{"compound": "Ba2Pd5Sb", "space_group": "I4mm, no. 107", "method": "r2SCAN", "occupation n_5p per Ba atom": 6.0, "mean energy of the filled barium 5p states measured from the Fermi level [eV]": -13.28, "occupation n_4d per Pd atom": 9.5, "mean energy of the filled palladium 4d states measured from the Fermi level [eV]": -2.38, "occupation n_5s per Sb atom": 1.6, "mean energy of the filled antimony 5s states measured from the Fermi level [eV]": -9.79}
{"compound": "Ba2La2O5", "space_group": "Pbam", "method": "r2SCAN", "formation enthalpy [eV per atom]": -3.23}
{"compound": "cubic GaAs", "system": "substitutional sodium on the gallium site (NaGa)", "method": "r2SCAN with HSE06 band edges", "remark": "further charges may be stable", "ZPL energy for hole capture by the -2 charge state [eV]": 0.68, "Franck–Condon shift for hole capture at charge -2 [eV]": 0.23, "average vibrational quantum for hole capture by a center of charge -2 [meV]": 15, "lower bound on the electron–phonon coupling strength (Huang–Rhys S) for hole capture at defect charge -2": 15.6, "PL band maximum ħω_max for radiative capture of a VBM hole in charge state -2 [eV]": 0.45}
{"compound": "Li3Tl3PdO8", "space_group": "R-3m, no. 166", "method": "HSE06", "computed energy gap [eV]": 2.28}
{"compound": "Rb2Fe2Br7", "space_group": "P1, no. 1", "method": "r2SCAN+U+rVV10 shifted to the HSE06 gap", "computed optical absorption onset relative to Eg [eV]": 0.73, "direct-transition absorption onset at α = 10 × 10⁴ cm⁻¹ [eV]": 3.42, "α_dir(589 nm) [per μm]": 0.00, "η_max of an ideal 0.5 μm thick solar cell (direct transitions only) [%]": 10.6}
{"compound": "AsTeO5", "space_group": "C2/c, no. 15", "method": "r2SCAN", "EFG tensor eigenvalue Vzz for As [×10²¹ V/m²]": 1.39, "EFG asymmetry parameter η at the As site": 0.30, "As quadrupolar coupling constant CQ (absolute value) [MHz]": 10.5, "As NQR frequency ν_NQR (highest line) [MHz]": 5.31, "EFG tensor eigenvalue Vzz for Te [×10²¹ V/m²]": -14.4, "EFG asymmetry parameter η at the Te site": 0.73}
{"compound": "ordered In2Se2.5S0.5", "space_group": "Cm, no. 8", "system": "uniaxial strain ε = +2.4% along [010]", "method": "PET-OMat-S+D3(BJ) (machine-learned potential)", "remark": "without LO-TO splitting", "highest Γ-point phonon frequency [1/cm]": 278}
{"compound": "ordered In0.5Al0.5N", "space_group": "Pmc2_1, no. 26", "method": "r2SCAN", "stiffness coefficient c44 [GPa]": 79.8, "stiffness coefficient c55 [GPa]": 76.7, "stiffness coefficient c66 [GPa]": 74.9}
{"compound": "Mg3MnH7", "space_group": "P6_3/mmc, no. 194", "method": "r2SCAN shifted to the HSE06 gap", "refractive index in the long-wavelength limit": 2.05, "ion-clamped dielectric constant": 4.22, "real part of the complex refractive index at 589 nm": 2.12, "long-wavelength Δn": 0.026, "birefringence (λ = 589 nm)": 0.033, "νd": 23}
{"compound": "La4GaGe2", "space_group": "I-42d, no. 122", "method": "r2SCAN", "occupation n_5d per La atom": 2.0, "mean energy of the filled lanthanum 5d states measured from the Fermi level [eV]": -1.52, "occupation n_4f per La atom": 0.1, "mean energy of the filled lanthanum 4f states measured from the Fermi level [eV]": -0.86, "occupation n_4s per Ga atom": 1.2, "mean energy of the filled gallium 4s states measured from the Fermi level [eV]": -5.49}
{"compound": "Bi3SbTe6", "space_group": "P2_1/m, no. 11", "system": "bismuth vacancy (VBi), 2e (0.42, 0.25, 0.86)", "method": "HSE06", "remark": "further charges may be stable", "ε(+1/+3) − Ev [eV]": 0.26, "Ec − ε(+1/+3) [eV]": 0.69, "ε(-3/+1) − Ev [eV]": 0.51, "Ec − ε(-3/+1) [eV]": 0.44}
{"compound": "SrCrTiO6", "space_group": "I4/mmm", "method": "r2SCAN", "formation enthalpy [eV per atom]": -2.49}
{"compound": "ABW-type RbAlSiO4", "system": "interstitial hydrogen atom (H_i)", "method": "r2SCAN with HSE06 band edges", "ε(-1/+1) − Ev [eV]": 4.00, "Ec − ε(-1/+1) [eV]": 2.25}
{"compound": "BaCa5Te6", "space_group": "C2/m, no. 12", "method": "r2SCAN+rVV10", "distance to the convex hull [meV per atom]": 25, "atomisation energy per atom [eV per atom]": 4.29, "calculated density [g/cm^3]": 4.51, "heat of formation with spin-orbit effects included [eV per atom]": -1.924}
{"compound": "Sr4FeSbO8", "space_group": "Cmmm, no. 65", "method": "r2SCAN+U", "distance to the convex hull [meV per atom]": 0.0, "calculated density [g/cm^3]": 5.51, "heat of formation with spin-orbit effects included [eV per atom]": -2.650}
{"compound": "Rb4Pu3ZrSe8", "space_group": "R-3m", "method": "r2SCAN+rVV10", "net magnetic moment μ [Bohr magnetons per atom]": 1.00}
{"compound": "ordered Sb2Te0.5Se2.5", "space_group": "Cm, no. 8", "method": "PET-MAD-S 1.6+D3(BJ) (machine-learned potential)", "lowest ω_opt(Γ) (< 0 if imaginary) [1/cm]": 46.87}
{"compound": "Mg2HgZn3Se6", "space_group": "P3m1, no. 156", "method": "PET-OMat-S (machine-learned potential)", "lowest ω_opt(Γ) (< 0 if imaginary) [1/cm]": 23.27, "lattice thermal conductivity at 300 K, averaged over x, y and z [W/(m·K)]": 2.511, "basal-plane (⊥ c) lattice thermal conductivity at T = 300 K [W/(m·K)]": 3.184, "c-axis lattice thermal conductivity at 300 K [W/(m·K)]": 1.167, "mean κ_lat of the monoisotopic crystal at T = 300 K [W/(m·K)]": 2.612}
{"compound": "Sc2CSe", "space_group": "P6_3/mmc, no. 194", "method": "r2SCAN", "remark": "metallic, and in good metals electrons carry most of the heat", "ratio of bulk to shear moduli (K/G)": 1.39, "P-wave velocity VP [km s⁻¹]": 7.26, "shear-wave speed cs [km s⁻¹]": 4.40, "average speed of sound [km s⁻¹]": 4.86, "θD [K]": 570, "lower limit of lattice thermal conductivity [W/(m·K)]": 1.4}
{"compound": "In4Ga4N7As", "space_group": "Pm, no. 6", "method": "LDA", "remark": "doubtful: it includes the strain energy of another functional's geometry", "formation enthalpy [eV per atom]": -0.27}
{"compound": "Ba5SrTe6", "space_group": "C2/m, no. 12", "system": "electron transport", "method": "HSE06 + SOC", "thermoelectric power (TEP) at 600 K with doping of 1e+18 per cubic centimetre [uV/K]": -572, "thermoelectric power (TEP) at 600 K with doping of 1e+19 per cubic centimetre [uV/K]": -375, "thermoelectric power (TEP) at 600 K with doping of 1e+20 per cubic centimetre [uV/K]": -186, "thermoelectric power (TEP) at 600 K with doping of 1e+21 per cubic centimetre [uV/K]": -53}
{"compound": "La2N2Se", "space_group": "C2/c, no. 15", "system": "electron transport", "method": "HSE06 + SOC", "(PF/τ)_max (300 K) [×10¹⁰ W/(m K² s)]": 20, "(PF/τ)_max (600 K) [×10¹⁰ W/(m K² s)]": 52, "(PF/τ)_max (900 K) [×10¹⁰ W/(m K² s)]": 75}
{"compound": "ordered Sn0.5Ge0.25Si0.25", "space_group": "I-42d, no. 122", "system": "at T = 300 K", "method": "r2SCAN", "50% thermal conductivity accumulation frequency [1/cm]": 35, "90% thermal conductivity accumulation frequency [1/cm]": 66}
{"compound": "MgCd3HgSe5", "space_group": "R3m", "method": "PBEsol", "computed Eg (direct) [eV]": 0.197}
{"compound": "3C-SiC", "space_group": "F-43m, no. 216", "system": "substitutional cobalt on the carbon site (CoC)", "method": "HSE06", "remark": "further charges may be stable", "ε(+1/+2) − Ev [eV]": 0.74, "Ec − ε(+1/+2) [eV]": 1.49, "Ec − ε(0/+1) [eV]": 0.04}
{"compound": "Y5Mg4Al4", "space_group": "I4/m, no. 87", "method": "r2SCAN", "volume [Å^3/atom]": 24.9}
{"compound": "La2YSi2", "space_group": "P4/mbm, no. 127", "method": "r2SCAN", "ρλ figure of merit along the worst transport axis [×10⁻¹⁶ Ω m²]": 39.6, "charge-current spin polarization Pj [%]": 21}
{"compound": "InSn2Bi", "space_group": "P4/mmm, no. 123", "method": "r2SCAN+rVV10", "DOS(EF) [per eV per atom]": 0.39}
{"compound": "Cu3CoS4", "space_group": "I-42m, no. 121", "method": "r2SCAN", "average Bader volume of Cu [Å³]": 12.7, "average Bader volume of Co [Å³]": 11.7, "average Bader volume of S [Å³]": 21.8}
{"compound": "Ni4AuAl5", "space_group": "P4/mmm, no. 123", "method": "r2SCAN", "absorptive part of the interband relative permittivity at 0.5 eV": 35, "absorptive part of the interband relative permittivity at 0.75 eV": 9.1, "absorptive part of the interband relative permittivity at 1 eV": 4.2, "absorptive part of the interband relative permittivity at 1.25 eV": 4.3, "absorptive part of the interband relative permittivity at 1.5 eV": 5.8, "absorptive part of the interband relative permittivity at 2 eV": 17}
{"compound": "calcite LuBO3", "method": "r2SCAN", "shear modulus [GPa]": 70, "E [GPa]": 184}
{"compound": "Co3S4", "space_group": "Fd-3m, no. 227", "method": "r2SCAN", "highest phonon frequency ω_max [1/cm]": 405, "centroid of the phonon DOS [1/cm]": 275, "Debye characteristic temperature from the first moment of the phonon spectrum [K]": 527, "width of the largest phonon bandgap [1/cm]": 0, "phonon zero-point energy EZP [meV per atom]": 51.1, "specific heat cv at 298 K [kJ/(kg K)]": 0.490}